First-principles data

With r2SCAN, we obtain for CeCu2In (Fm-3m) a root-mean-square displacement of Ce along one axis at 298 K of 0.087 Å, a root-mean-square displacement of Cu along one axis at 298 K of 0.135 Å and a root-mean-square displacement of In along one axis at 298 K of 0.088 Å.

With r²SCAN+U, we obtain for Mo2O3 (R-3c) a root-mean-square displacement of Mo along one axis at 298 K of 0.059 Å and a root-mean-square displacement of O along one axis at 298 K of 0.073 Å.

Calculations on holmium cobalt silicide (HoCoSi2) (Cmcm, orthorhombic) with r2SCAN yield a root-mean-square displacement of Ho along one axis at 298 K of 0.072 Å, a root-mean-square displacement of Co along one axis at 298 K of 0.076 Å and a root-mean-square displacement of Si along one axis at 298 K of 0.079 Å.

Calculations on CaMoO4 (calcium molybdenum oxide) (I4_1/amd, tetragonal) with r2SCAN yield a root-mean-square displacement of Ca along one axis at 298 K of 0.093 Å, a root-mean-square displacement of Mo along one axis at 298 K of 0.083 Å and a root-mean-square displacement of O along one axis at 298 K of 0.123 Å.

With r²SCAN+rVV10, we obtain for gallium aluminum antimonide (GaAl3Sb4) (P-43m, cubic) a root-mean-square displacement of Ga along one axis at 298 K of 0.107 Å, a root-mean-square displacement of Al along one axis at 298 K of 0.105 Å and a root-mean-square displacement of Sb along one axis at 298 K of 0.098 Å.

With r²SCAN+U, we obtain for MnHf4(PO4)6 (R-3, rhombohedral) a root-mean-square displacement of Mn along one axis at 298 K of 0.113 Å, a root-mean-square displacement of Hf along one axis at 298 K of 0.067 Å, a root-mean-square displacement of P along one axis at 298 K of 0.072 Å and a root-mean-square displacement of O along one axis at 298 K of 0.107 Å.

Calculations on barium iridium tantalum oxide (Ba4Ir3TaO12) (R-3m, rhombohedral) with r2SCAN yield a root-mean-square displacement of Ba along one axis at 298 K of 0.084 Å, a root-mean-square displacement of Ir along one axis at 298 K of 0.055 Å, a root-mean-square displacement of Ta along one axis at 298 K of 0.055 Å and a root-mean-square displacement of O along one axis at 298 K of 0.086 Å.

With r2SCAN, we obtain for alpha-hafnium oxyphosphate (C2/m, monoclinic) a root-mean-square displacement of Hf along one axis at 298 K of 0.062 Å, a root-mean-square displacement of P along one axis at 298 K of 0.066 Å and a root-mean-square displacement of O along one axis at 298 K of 0.093 Å.

Calculations on K2Ag2GeS4 (Fddd, orthorhombic) with r2SCAN yield a root-mean-square displacement of K along one axis at 298 K of 0.189 Å, a root-mean-square displacement of Ag along one axis at 298 K of 0.181 Å, a root-mean-square displacement of Ge along one axis at 298 K of 0.117 Å and a root-mean-square displacement of S along one axis at 298 K of 0.139 Å.

Calculations on L12 Pt3In (Pm-3m, cubic) with r2SCAN yield a root-mean-square displacement of Pt along one axis at 298 K of 0.075 Å and a root-mean-square displacement of In along one axis at 298 K of 0.075 Å.

With r²SCAN+U, we obtain for LiMn4O8 (P212121) a root-mean-square displacement of Li along one axis at 298 K of 0.101 Å, a root-mean-square displacement of Mn along one axis at 298 K of 0.061 Å and a root-mean-square displacement of O along one axis at 298 K of 0.071 Å.

With r2SCAN, we obtain for Ba2Cu2ZrS5 (C2/m) a root-mean-square displacement of Ba along one axis at 298 K of 0.106 Å, a root-mean-square displacement of Cu along one axis at 298 K of 0.114 Å, a root-mean-square displacement of Zr along one axis at 298 K of 0.094 Å and a root-mean-square displacement of S along one axis at 298 K of 0.092 Å.

With r²SCAN+U, we obtain for magnesium iron niobium oxide (Mg2FeNbO6) (R3, rhombohedral) a root-mean-square displacement of Mg along one axis at 298 K of 0.073 Å, a root-mean-square displacement of Fe along one axis at 298 K of 0.065 Å, a root-mean-square displacement of Nb along one axis at 298 K of 0.058 Å and a root-mean-square displacement of O along one axis at 298 K of 0.073 Å.

Calculations on O3-NaRhO2 with r2SCAN yield a root-mean-square displacement of Na along one axis at 298 K of 0.090 Å, a root-mean-square displacement of Rh along one axis at 298 K of 0.053 Å and a root-mean-square displacement of O along one axis at 298 K of 0.069 Å.

Calculations on TlP5 (thallium pentaphosphide) (Pmc2_1, orthorhombic) with r2SCAN yield a root-mean-square displacement of Tl along one axis at 298 K of 0.220 Å and a root-mean-square displacement of P along one axis at 298 K of 0.118 Å.

With r2SCAN, we obtain for calcium zinc oxide (Ca5ZnO6) (C2/m, monoclinic) a root-mean-square displacement of Ca along one axis at 298 K of 0.073 Å, a root-mean-square displacement of Zn along one axis at 298 K of 0.151 Å and a root-mean-square displacement of O along one axis at 298 K of 0.089 Å.

Calculations on CuAu-I ordered InGaAs2 (P-4m2, tetragonal) with r²SCAN+rVV10 yield a root-mean-square displacement of In along one axis at 298 K of 0.104 Å, a root-mean-square displacement of Ga along one axis at 298 K of 0.101 Å and a root-mean-square displacement of As along one axis at 298 K of 0.094 Å.

With r²SCAN+rVV10, we obtain for yttrium tin selenide (Y2SnSe4) (C2/m, monoclinic) a root-mean-square displacement of Y along one axis at 298 K of 0.109 Å, a root-mean-square displacement of Sn along one axis at 298 K of 0.142 Å and a root-mean-square displacement of Se along one axis at 298 K of 0.108 Å.

Calculations on cesium vanadium iodide (CsVI3) (P6_3/mmc, hexagonal) with r²SCAN+U+rVV10 yield a root-mean-square displacement of Cs along one axis at 298 K of 0.195 Å, a root-mean-square displacement of V along one axis at 298 K of 0.136 Å and a root-mean-square displacement of I along one axis at 298 K of 0.155 Å.

Calculations on calcium gallium iridium oxide (Ca2GaIrO6) (P2_1/c, monoclinic) with r2SCAN yield a root-mean-square displacement of Ca along one axis at 298 K of 0.080 Å, a root-mean-square displacement of Ga along one axis at 298 K of 0.063 Å, a root-mean-square displacement of Ir along one axis at 298 K of 0.050 Å and a root-mean-square displacement of O along one axis at 298 K of 0.079 Å.

Calculations on Na2Al2Si3O10·2H2O (Fdd2) with r2SCAN yield a root-mean-square displacement of Na along one axis at 298 K of 0.124 Å, a root-mean-square displacement of Al along one axis at 298 K of 0.077 Å, a root-mean-square displacement of H along one axis at 298 K of 0.201 Å, a root-mean-square displacement of Si along one axis at 298 K of 0.077 Å and a root-mean-square displacement of O along one axis at 298 K of 0.117 Å.

With r2SCAN, we obtain for silver cadmium gallium sulfide (AgCd2GaS4) (Pmn2_1, orthorhombic) a root-mean-square displacement of Ag along one axis at 298 K of 0.171 Å, a root-mean-square displacement of Cd along one axis at 298 K of 0.134 Å, a root-mean-square displacement of Ga along one axis at 298 K of 0.108 Å and a root-mean-square displacement of S along one axis at 298 K of 0.117 Å.

Calculations on Li2(BH4)(NH2) (R-3) with r2SCAN yield a root-mean-square displacement of Li along one axis at 298 K of 0.166 Å, a root-mean-square displacement of B along one axis at 298 K of 0.157 Å, a root-mean-square displacement of N along one axis at 298 K of 0.154 Å and a root-mean-square displacement of H along one axis at 298 K of 0.240 Å.

With r2SCAN, we obtain for silver iridium sulfide (AgIrS2) (P2_1/m, monoclinic) a root-mean-square displacement of Ag along one axis at 298 K of 0.168 Å, a root-mean-square displacement of Ir along one axis at 298 K of 0.062 Å and a root-mean-square displacement of S along one axis at 298 K of 0.072 Å.